Computed values

r2SCAN gives Ag₄Al₅ (P-1) an energy above the ground-state hull of 38 meV per atom, a cohesion energy of 3.27 eV atom⁻¹, a density of states at the Fermi energy of 0.30 per eV per atom, a Sommerfeld parameter γ from the bare DOS at EF of 6.30 mJ/(mol K²) and a density of 6.38 g cm⁻³.